First-principles data

Compound; Symmetry; Theory; Result
CdHgTe₂; No. 115; CHGNet 0.3.0 (machine-learned potential); "unit-cell volume (4 atoms) 146.9 Å³; volume per atom 36.73 Å³"
NiTi₂; No. 225; RPBE; "unit-cell volume 205.4 Å³; number of atoms in the cell 12"
S₂Sb₂Te; No. 166; rev-vdW-DF2; unit-cell volume (hexagonal axes, Z = 3) 403.1 Å³
rock-salt hafnium(III) nitride; No. 225; SCAN; "unit-cell volume 91.56 Å³; number of atoms in the cell 8"
Cl₇Nb₃Te; No. 156; r2SCAN+rVV10; "unit-cell volume 272.8 Å³; number of atoms in the cell 11"
Ga₄PSb₃; No. 215; DFT (PBEsol); "unit-cell volume 209.8 Å³; number of formula units Z 1; volume per atom 26.23 Å³"
Au₂LaPt; No. 15; r2SCAN meta-GGA; "unit-cell volume 346.4 Å³; number of formula units Z 4"
4H-zinc monosulfide; -; PET-OMAD-S (machine-learned potential); "unit-cell volume 153.8 Å³; number of formula units Z 4"
Ag₂CdGeS₂Se₂; No. 42; AM05; "unit-cell volume 776.2 Å³; number of formula units Z 4; volume per atom 24.26 Å³"
Pd₂PrSi₂; No. 139; r2SCAN meta-GGA; "unit-cell volume 179.0 Å³; number of formula units Z 2"
N₃Nb₃PTa; No. 8; HSE06 hybrid DFT; "unit-cell volume (Z = 2) 190.6 Å³; volume per atom 11.91 Å³"
Ga2B4As3Sb3; P3m1; r2SCAN meta-GGA; "unit-cell volume (12 atoms) 227.1 Å³; volume per atom 18.92 Å³"
FeRh3Al2; P4/mmm; DFT (PBEsol); unit-cell volume (Z = 1) 78.39 Å³
GeO₈Si₃; No. 71; DFT (PBEsol); "unit-cell volume 197.9 Å³; number of atoms in the cell 24"
AlSnO2; P212121; r2SCAN+rVV10; "unit-cell volume 241.3 Å³; number of formula units Z 4; volume per atom 15.08 Å³"
cubic vacancy-ordered double perovskite rubidium hexaiodotellurate(IV); -; vdW-DF3-opt2; "unit-cell volume 1531 Å³; number of formula units Z 4"